DFT results

According to r2SCAN+rVV10, TaTe2 in C2/m has a convex hull distance ΔE_hull of 35 meV atom⁻¹, an energy of cohesion of 4.84 eV atom⁻¹, a density of states at the Fermi level of 0.019 per eV per atom, an unrenormalised electronic heat capacity coefficient of 0.15 mJ/(mol K²), a density of 8.76 g cm⁻³ and a DFT+SOC formation energy of -0.388 eV atom⁻¹. Experiment gives TaTe2 (monoclinic, C2/m) a density of 9.4 g/cm³ (298 K).
At the DFT-r2SCAN level, Ca8PtZn2 in C2/m shows a convex hull distance ΔE_hull of 55 meV atom⁻¹, an energy of cohesion of 2.57 eV atom⁻¹, a density of states at the Fermi level of 1.05 per eV per atom, an unrenormalised electronic heat capacity coefficient of 27.2 mJ/(mol K²), a density of 3.18 g cm⁻³ and a DFT+SOC formation energy of -0.267 eV atom⁻¹.
According to DFT-r2SCAN, ThRhGa in P-62m has a vibrational entropy at 50 K of 17.7 J/(mol K), a vibrational entropy at 100 K of 50.7 J/(mol K), a vibrational entropy at 200 K of 96.3 J/(mol K), a vibrational entropy at 298 K of 125.1 J/(mol K), a vibrational entropy at 600 K of 176.4 J/(mol K) and a vibrational entropy at 1000 K of 214.5 J/(mol K).
According to DFT-r2SCAN, Sr4SnO6 in R-3c has a vibrational entropy at 50 K of 21 J/(mol K), a vibrational entropy at 100 K of 77 J/(mol K), a vibrational entropy at 200 K of 188 J/(mol K), a vibrational entropy at 298 K of 275 J/(mol K), a vibrational entropy at 600 K of 451 J/(mol K) and a vibrational entropy at 1000 K of 587 J/(mol K).
According to DFT-r2SCAN, MgPdAgIn in F-43m has a convex hull distance ΔE_hull of 9 meV atom⁻¹, an energy of cohesion of 3.20 eV atom⁻¹, a density of states at the Fermi level of 0.28 per eV per atom, an unrenormalised electronic heat capacity coefficient of 2.68 mJ/(mol K²) and a density of 8.36 g cm⁻³.
At the DFT-r2SCAN level, MgAu5 in C2/m shows a convex hull distance ΔE_hull of 11 meV atom⁻¹, an energy of cohesion of 3.41 eV atom⁻¹, a density of states at the Fermi level of 0.28 per eV per atom, an unrenormalised electronic heat capacity coefficient of 4.02 mJ/(mol K²), a density of 16.07 g cm⁻³ and a DFT+SOC formation energy of -0.272 eV atom⁻¹.
At the r2SCAN+rVV10 level, Ba6SbS2Cl3 in C2/m shows a convex hull distance ΔE_hull of 38 meV atom⁻¹, an energy of cohesion of 4.40 eV atom⁻¹, a density of states at the Fermi level of 0.35 per eV per atom, an unrenormalised electronic heat capacity coefficient of 9.8 mJ/(mol K²), a density of 4.54 g cm⁻³ and a DFT+SOC formation energy of -2.212 eV atom⁻¹.
At the PBEsol+DMFT level, Sc3Zr3MnSb2 in P-62m shows a linear specific heat coefficient γ of 41.382 mJ/(mol K²).
According to PBEsol+DMFT, VWRu in P4/nmm has a linear specific heat coefficient γ of 5.679 mJ/(mol K²).
According to DFT-r2SCAN, Ti4SnC2Se in P-6m2 has a convex hull distance ΔE_hull of 6 meV atom⁻¹, an energy of cohesion of 5.97 eV atom⁻¹, a density of states at the Fermi level of 0.42 per eV per atom, an unrenormalised electronic heat capacity coefficient of 7.84 mJ/(mol K²), a density of 6.05 g cm⁻³ and a DFT+SOC formation energy of -1.004 eV atom⁻¹.
At the DFT-r2SCAN level, BaCuGa3 in Cmcm shows a convex hull distance ΔE_hull of 42 meV atom⁻¹, an energy of cohesion of 3.28 eV atom⁻¹, a density of states at the Fermi level of 0.38 per eV per atom, an unrenormalised electronic heat capacity coefficient of 4.45 mJ/(mol K²) and a density of 6.41 g cm⁻³.
According to PBEsol+DMFT, Y3Co2Sn3 in C2/m ((001) plane strained biaxially by -2.25%) has a linear specific heat coefficient γ of 15.200 mJ/(mol K²).